Formula	Space group	Theory	Average interband ε₂ between 800 and 2500 nm
Pd2MnSi	Cmcm	DFT (r2SCAN)	25
Eu2AuGe3	Fmmm	DFT (r2SCAN)	23
Pd8Cu2Au3	P2/m	DFT (r2SCAN)	49
SrCuSn2Se4	Cmcm	r²SCAN+rVV10	5.9
Sc2IrAuGa4	Amm2	DFT (r2SCAN)	28
Hf4Ru3Cu	Pmmm	DFT (r2SCAN)	27
HfCuZnSn	Pmmm	DFT (r2SCAN)	19
SrMg2Au4Al	R-3m	DFT (r2SCAN)	40